Calculated properties

trigonal Nb<sub>2</sub>NH in P3m1, #156
functional: r2SCAN
magnetic moment per atom: 0.00 Bohr magnetons per atom